Simulation summary

Crystal, Theory, Remark, High-frequency dielectric constant, ε_static
non-crystalline Zr29.6Y4.4O65.9, r2SCAN+rVV10, a learned potential made the glass, 4.73, 24.1
amorphous Si78H22 at 2.140 g/cm³, r2SCAN+rVV10, a learned potential made the glass, 13.2, 14.9